r²SCAN gives Cd2HgZnTe4 (P3m1) a cell volume V of 268.8 Å³ and a number of formula units Z of 1.
revTPSS predicts that C2 Nb3 P1 (P63/mmc, #194) has a volume of the conventional unit cell (Z = 2) of 151.3 Å³ and a volume per atom of 12.61 Å³.